According to r2SCAN+U, Ca3ZnMnO6 in R-3c has an elastic constant (C11) of 230 GPa, an elastic constant (C12) of 92.8 GPa, an elastic constant (C13) of 65.7 GPa, an elastic constant (C33) of 317 GPa, an elastic constant (C44) of 66.2 GPa and an elastic constant (C14) of 1.2 GPa.
According to r²SCAN, Y3Pd2Ag3 in P-62m has an elastic constant (C11) of 121 GPa, an elastic constant (C12) of 63.6 GPa, an elastic constant (C13) of 64.8 GPa, an elastic constant (C33) of 107 GPa and an elastic constant (C44) of 35.4 GPa.
According to r²SCAN, ordered Mn2In0.5Ga0.5C in P-6m2 has an elastic constant (C11) of 263 GPa, an elastic constant (C12) of 75.7 GPa, an elastic constant (C13) of 96.5 GPa, an elastic constant (C33) of 259 GPa and an elastic constant (C44) of 87.9 GPa.
At the r²SCAN level, Na2BeSe2 in Ibam shows an elastic constant (C11) of 49.3 GPa, an elastic constant (C12) of 27.2 GPa, an elastic constant (C13) of 21.8 GPa, an elastic constant (C22) of 64.9 GPa, an elastic constant (C23) of 15.1 GPa and an elastic constant (C33) of 68.4 GPa.
According to r2SCAN+U, Na4Mn2(P2O7)F6 in P2/c has an elastic constant (C11) of 96.9 GPa, an elastic constant (C12) of 31.4 GPa, an elastic constant (C13) of 43.5 GPa, an elastic constant (C22) of 72.8 GPa, an elastic constant (C23) of 41.8 GPa and an elastic constant (C33) of 103 GPa.
At the r²SCAN level, Sr2Pd3ZnSi4 in P-4m2 shows an elastic constant (C11) of 165 GPa, an elastic constant (C12) of 47.4 GPa, an elastic constant (C13) of 77.3 GPa, an elastic constant (C33) of 148 GPa, an elastic constant (C44) of 54.4 GPa and an elastic constant (C66) of 28.1 GPa.
At the r²SCAN level, ScMgRhIr in F-43m shows an elastic constant (C11) of 242 GPa, an elastic constant (C12) of 111 GPa and an elastic constant (C44) of 79.2 GPa.
At the r²SCAN level, Ba5SrPd4 in C2/m shows an elastic constant (C46) of -1.1 GPa.
According to r²SCAN, Ag5Zn3 in P4/mmm has an elastic constant (C11) of 139 GPa, an elastic constant (C12) of 78.1 GPa, an elastic constant (C13) of 104 GPa, an elastic constant (C33) of 104 GPa, an elastic constant (C44) of 57.5 GPa and an elastic constant (C66) of 29.6 GPa.
At the r²SCAN level, Co2Pt9Cu in P4/mmm shows an elastic constant (C11) of 334 GPa, an elastic constant (C12) of 197 GPa, an elastic constant (C13) of 198 GPa, an elastic constant (C33) of 333 GPa, an elastic constant (C44) of 109 GPa and an elastic constant (C66) of 113 GPa.
At the r²SCAN level, Ni15Al4Si in P4/mmm shows an elastic constant (C11) of 287 GPa, an elastic constant (C12) of 172 GPa, an elastic constant (C13) of 169 GPa, an elastic constant (C33) of 287 GPa, an elastic constant (C44) of 152 GPa and an elastic constant (C66) of 152 GPa.
At the r2SCAN+rVV10 level, BaPd2Bi2 in P2_1/m shows an elastic constant (C46) of -5.8 GPa.
According to r²SCAN, IrPt3 in R-3m has an elastic constant (C11) of 412 GPa, an elastic constant (C12) of 253 GPa, an elastic constant (C13) of 221 GPa, an elastic constant (C33) of 450 GPa, an elastic constant (C44) of 94.6 GPa and an elastic constant (C14) of 21.5 GPa.
At the r²SCAN level, Y2Ni2Ge in C2/c shows an elastic constant (C46) of 4.1 GPa.
According to r2SCAN+rVV10, NaMg2(SO3)2(OH)·H2O in P-1 has an elastic constant (C44) of 20.4 GPa, an elastic constant (C55) of 29.3 GPa, an elastic constant (C66) of 30.8 GPa, an elastic constant (C14) of -10.6 GPa, an elastic constant (C15) of 5.1 GPa and an elastic constant (C16) of 8.8 GPa.
At the r²SCAN level, K2Li3GaO4 in P21/c shows an elastic constant (C11) of 139 GPa, an elastic constant (C12) of 30.3 GPa, an elastic constant (C13) of 36.1 GPa, an elastic constant (C22) of 99.1 GPa, an elastic constant (C23) of 41.2 GPa and an elastic constant (C33) of 129 GPa.
According to r²SCAN, Sr3SbO6 in R-3 has an elastic constant (C15) of 3.6 GPa.
According to r²SCAN, YHf3Ru4 in R-3m has an elastic constant (C11) of 299 GPa, an elastic constant (C12) of 118 GPa, an elastic constant (C13) of 133 GPa, an elastic constant (C33) of 269 GPa, an elastic constant (C44) of 110 GPa and an elastic constant (C14) of 26.0 GPa.
According to r2SCAN+U+rVV10, Mo2OF8 in C2/m (remark: elastically unstable) has an elastic constant (C44) of -3.2 GPa, an elastic constant (C55) of 16.8 GPa, an elastic constant (C66) of 8.3 GPa, an elastic constant (C15) of 7.9 GPa, an elastic constant (C25) of 2.8 GPa and an elastic constant (C35) of -3.3 GPa.
According to r²SCAN, Ta6NiSn2 in P-62m has an elastic constant (C11) of 281 GPa, an elastic constant (C12) of 149 GPa, an elastic constant (C13) of 136 GPa, an elastic constant (C33) of 266 GPa and an elastic constant (C44) of 79.5 GPa.
According to r²SCAN, Ta6O13 in C2/m has an elastic constant (C44) of 54.8 GPa, an elastic constant (C55) of 45.7 GPa, an elastic constant (C66) of 12.5 GPa, an elastic constant (C15) of 4.5 GPa, an elastic constant (C25) of 5.4 GPa and an elastic constant (C35) of 9.9 GPa.
According to r²SCAN, Ti3Ta2Nb3 in Immm has an elastic constant (C44) of 10.2 GPa, an elastic constant (C55) of 20.0 GPa and an elastic constant (C66) of 31.7 GPa.
According to r²SCAN, V4WRu3 in Pmmm has an elastic constant (C44) of 115 GPa, an elastic constant (C55) of 108 GPa and an elastic constant (C66) of 104 GPa.
According to r2SCAN+rVV10 and r2SCAN, ordered Hg0.5Zn0.5Te in Cm has an elastic constant (C11) of 81.3 GPa, an elastic constant (C12) of 28.0 GPa, an elastic constant (C13) of 33.9 GPa, an elastic constant (C22) of 75.0 GPa, an elastic constant (C23) of 38.0 GPa and an elastic constant (C33) of 72.5 GPa.
At the r²SCAN level, LaMg3Co in P2_1/m shows an elastic constant (C11) of 69.1 GPa, an elastic constant (C12) of 15.3 GPa, an elastic constant (C13) of 38.9 GPa, an elastic constant (C22) of 68.8 GPa, an elastic constant (C23) of 26.2 GPa and an elastic constant (C33) of 82.2 GPa.
At the r2SCAN+rVV10 level, C8H9NO3 in P-1 shows an elastic constant (C11) of 42.7 GPa, an elastic constant (C12) of 9.4 GPa, an elastic constant (C13) of 17.1 GPa, an elastic constant (C22) of 20.6 GPa, an elastic constant (C23) of 8.4 GPa and an elastic constant (C33) of 21.1 GPa.
At the r2SCAN+U level, Ni2Mo3O8 in P6_3mc shows an elastic constant (C11) of 365 GPa, an elastic constant (C12) of 143 GPa, an elastic constant (C13) of 119 GPa, an elastic constant (C33) of 261 GPa and an elastic constant (C44) of 28.2 GPa.
At the r2SCAN+U level, La2CoScO6 in Fm-3m shows an elastic constant (C11) of 400 GPa, an elastic constant (C12) of 95.0 GPa and an elastic constant (C44) of 85.6 GPa.
At the r2SCAN+rVV10 level, C8H9Cl2NO4 in P-1 shows an elastic constant (C44) of 6.3 GPa, an elastic constant (C55) of 16.6 GPa, an elastic constant (C66) of 9.9 GPa, an elastic constant (C14) of -0.5 GPa, an elastic constant (C15) of 0.1 GPa and an elastic constant (C16) of 11.3 GPa.
According to r²SCAN, W2Co3P in P6_3/mmc has an elastic constant (C11) of 581 GPa, an elastic constant (C12) of 174 GPa, an elastic constant (C13) of 182 GPa, an elastic constant (C33) of 669 GPa and an elastic constant (C44) of 145 GPa.
At the r2SCAN+rVV10 level, AuBO3 in P2_1/c shows an elastic constant (C11) of 60.2 GPa, an elastic constant (C12) of 44.1 GPa, an elastic constant (C13) of 55.4 GPa, an elastic constant (C22) of 343 GPa, an elastic constant (C23) of 123 GPa and an elastic constant (C33) of 173 GPa.
According to r²SCAN, Mg2Zn3Ga2 in C2/m has an elastic constant (C11) of 119 GPa, an elastic constant (C12) of 31.2 GPa, an elastic constant (C13) of 47.2 GPa, an elastic constant (C22) of 127 GPa, an elastic constant (C23) of 38.5 GPa and an elastic constant (C33) of 99.5 GPa.